Simulation summary

| Formula | Space group | Case | Method | Remark | Result |
|---|---|---|---|---|---|
| hexagonal CaPt6B2 | P6/mmm | - | DFT (r2SCAN) | - | elastic constant C11 276 GPa; elastic constant C12 135 GPa; elastic constant C13 99.7 GPa; elastic constant C33 420 GPa; elastic constant C44 17.6 GPa |
| hexagonal LaPdAs | P63/mmc | - | r2SCAN + SOC | The undoped crystal's own electrons and holes change the coefficient by 10 μV/K or more up to 10²⁰ per cm³ at 300 K, up to 10²⁰ at 600 K and up to 10²⁰ at 900 K, and the second set's often at heavier doping and lower temperature too. Those values, of which some even have their sign reversed, hang on the overlap, and on giving electrons and holes the same relaxation time. r2SCAN can close a real gap. HSE06 gives these bands no gap | intrinsic carrier concentration at 300 K 1.7e+20 cm^-3; intrinsic carrier concentration at 600 K 2.4e+20 cm^-3; intrinsic carrier concentration at 900 K 3.4e+20 cm^-3 |
| tulameenite (FePt2Cu) | - | (111)-oriented surface, FePt2Cu-terminated, with FePt2Cu beneath | DFT (r2SCAN) | - | sphere-integrated magnetic moment of the topmost iron atoms 3.52 μB |
| orthorhombic In2Ga3As3S3 | Pmm2 | calculated at 600 K | r2SCAN+rVV10 | - | phonon frequency below which 50% of the heat is carried 50 cm-1; phonon frequency below which 90% of the heat is carried 122 cm-1 |
| hexagonal Sc6OsTe2 | P-62m | - | DFT (r2SCAN) | - | minimum scandium–osmium bond distance d_min 2.67 Å; minimum scandium–tellurium bond distance d_min 3.01 Å |
| Sr2Al2SiO7 | P21 | - | DFT (r2SCAN) | signs depend on the cell's orientation | Pockels coefficient r63 -0.10 pm/V; Pockels coefficient r61 0.09 pm/V |
| Al2O3–crystalline Nb3ZrN4 interface | - | - | r2SCAN with HSE06 band edges | a learned potential made the glass; doubtful | p-type Schottky barrier 3.181 eV |
| triclinic Y2S6O21 | P-1 | - | DFT (r2SCAN) | - | electron effective mass for density of states calculations 4.0 m₀; effective density of states at the conduction band edge at 300 K 2e+20 cm^-3; energy difference between the first and second conduction bands 0.08 eV; effective mass of holes 47 m₀; hole DOS mass mdh 14 m₀; Nv at 300 K 1.4e+21 cm^-3 |
| CaRu2GeAs | I4mm | - | hybrid DFT (HSE06) | - | lowest zone-center optical phonon frequency (negative if imaginary) 151.3 cm-1 |
| tetragonal Gd4ReBr4 | P4/ncc | - | r2SCAN+rVV10 shifted to the HSE06 gap | - | long-wavelength limit of the optical refractive index n∞ 3.40; high-frequency dielectric constant 11.6; real refractive index (589 nm) 3.24; optical birefringence (λ → ∞) 0.938; optical birefringence at 589 nm 0.308; E_onset (direct absorption, α = 1/μm) 0.53 eV |
| hexagonal LaTa7O19 | P-6c2 | without spin polarization | DFT (r2SCAN) | - | heat of formation -3.2 eV/atom |
| monoclinic C9H6O4Zn | P21/c | - | r2SCAN+rVV10 | - | average Zn Bader charge 1.40 e; average H Bader charge 0.06 e; average C Bader charge 0.36 e; average O Bader charge -1.26 e |
| ZnGa2O4 spinel | - | (001) plane strained biaxially by +1.5%, remaining dimensions unchanged | hybrid DFT (HSE06) | - | effective mass of electrons 0.26 m₀ |
| orthorhombic LiNO3·3H2O | Cmcm | - | r2SCAN+rVV10 | - | electron effective mass for density of states calculations 3.4 m₀; effective density of states at the conduction band edge at 300 K 1.6e+20 cm^-3; energy difference between the first and second conduction bands 0.22 eV; effective mass of holes 15 m₀; hole DOS mass mdh 12 m₀; Nv at 300 K 1e+21 cm^-3 |
| SrBiO2Cl | Cmcm | - | r2SCAN+rVV10 | or more | maximum eigenvalue of the hole effective-mass tensor 50 m₀ |
| Be3Mn4Si3O12Se | P-43n | - | r2SCAN+U | - | mean atoms-in-molecules (AIM) basin volume for Be 1.4 Å3; mean atoms-in-molecules (AIM) basin volume for Mn 12.9 Å3; mean atoms-in-molecules (AIM) basin volume for Si 2.8 Å3; mean atoms-in-molecules (AIM) basin volume for O 15.7 Å3; mean atoms-in-molecules (AIM) basin volume for Se 39.1 Å3 |
| orthorhombic Ni2Pd4GaSi5 | Pmn21 | - | DFT (r2SCAN) | - | mass density 7.45 g cm⁻³; decomposition energy (negative if stable) 33 meV atom⁻¹; E_coh 4.83 eV/atom; DOS(EF) 0.24 per eV per atom |
| orthorhombic Pd6Pt2Ag | Immm | - | SevenNet-l3i5 (machine-learned potential) | - | S-wave velocity of the polycrystalline material 1.916 km/s; Debye temperature (elastic) 256.6 K |
| CdCN2 (01-12) [R-3m] with a Fe2B (001) [I4/mcm] overlayer | - | - | r2SCAN+rVV10 | - | shortest interfacial contact distance 1.49 Å; interfacial dipole shift 2.24 eV |
| orthorhombic TiCoGe | Pnma | - | SevenNet-l3i5 (machine-learned potential) | - | modulus of rigidity (Hill average) 51.03 GPa; modulus of elasticity (Hill average) 138.8 GPa; ν (Hill average) 0.360; longitudinal sound speed in the polycrystalline material 5.701 km/s; S-wave velocity of the polycrystalline material 2.667 km/s; Debye temperature (elastic) 372.3 K |
| monoclinic InAlS2 | C2/m | - | r2SCAN+rVV10 | may be too low, without LO-TO splitting | phonon cut-off frequency ν_max 542 cm-1 |
| Ca5IrAu2 | Pbam | - | DFT (r2SCAN) | - | 5d orbital population per Ir atom (occupied states) 9.0; DOS-weighted average of E − EF over occupied Ir 5d states -1.81 eV; 5d orbital population per Au atom (occupied states) 9.9; DOS-weighted average of E − EF over occupied Au 5d states -4.71 eV |
| monoclinic SrCaMnGaO5 | C2 | calculated at 300 K | r2SCAN+U | - | lattice thermal conductivity κL 3.6 W/m-K; monoisotopic lattice thermal conductivity 3.6 W/m-K; phonon thermal conductivity κph in grains of size 100 nm 2.7 W/m-K; lattice thermal diffusivity 1.4 mm²/s; ρc_v 2.60 MJ/(m³ K); heat-capacity-weighted anharmonic phonon linewidth as a percentage of frequency 2.6 |
| tetragonal Co2PdPt4 | I4mm | - | PBEsol+DMFT | - | largest long-lived d-shell local moment in the paramagnetic state 1.716 μB; largest instantaneous d-shell magnetic moment 1.942 μB |
| tetragonal HfSiTe | P4/nmm | - | DFT-PBEsol | - | intrinsic (phonon-limited) resistivity along the easy transport direction at 300 K 12.25 micro-ohm cm; electrical resistivity anisotropy ratio (max/min) 7.20; phonon-limited electrical resistivity at 77 K from the Ziman formula 2.27 micro-ohm cm; phonon-limited TCR at 300 K 0.387 % per K; τ_Drude(300 K) 25.3 fs; PBEsol plasma energy 3.36 eV |
| monoclinic RhAs2O6 | C2/m | - | DFT (r2SCAN) | - | rigidity modulus 86.3 GPa; Young's modulus of elasticity 223 GPa; Poisson's ratio 0.29; mass density 6.25 g cm⁻³; bulk modulus B 160 GPa; elastic anisotropy (universal index) 0.91 |
| monoclinic CuBSeS | Cc | - | the study of doping limits (r2SCAN, against HSE06's band edges) | - | n-type doping limit (E_CBM − EF) 1.71 eV; p-type pinning level E_pin − E_VBM -0.88 eV |
| tetragonal Ge5Te4Se | I4/mmm | - | r2SCAN+rVV10 | - | band center ε_5p − E_VBM of occupied Te states -3.45 eV; 4p orbital population per Se atom (occupied states) 4.4; band center ε_4p − E_VBM of occupied Se states -3.51 eV |
| orthorhombic Zr2WO4(PO4)2 | - | Cl_O center, Wyckoff 8d, x = 0.15, y = 0.04, z = 0.93 | r2SCAN with HSE06 band edges | - | unpaired-electron count n_unp at a net charge of +1 0.00; unpaired-electron count n_unp at a net charge of 0 1; unpaired-electron count n_unp at a net charge of -1 0.00 |
| orthorhombic PbSn2S2Se | Cmc21 | - | DFT (LDA) | doubtful | mh* (harmonic average over directions) 0.351 m₀ |
| Sr2RuGa6 | P-3m1 | - | DFT (r2SCAN) | - | 4d orbital population per Ru atom (occupied states) 7.6; DOS-weighted average of E − EF over occupied Ru 4d states -1.95 eV; 4s orbital population per Ga atom (occupied states) 1.2; DOS-weighted average of E − EF over occupied Ga 4s states -6.00 eV; 4p orbital population per Ga atom (occupied states) 2.2; DOS-weighted average of E − EF over occupied Ga 4p states -2.87 eV |
| non-crystalline aluminum-hafnium-oxygen (25 at.% Al, 12.5 at.% Hf and 62.5 at.% O) | - | O_i center, site mean, εF = ε_VBM, chemical potential taken from the total energy of the O2 molecule | hybrid DFT (HSE06) | this method failed its lab check; a learned potential made the glass | formation energy for q = 0 1.04 eV; formation energy for q = -1 3.16 eV; formation energy for q = -2 4.73 eV |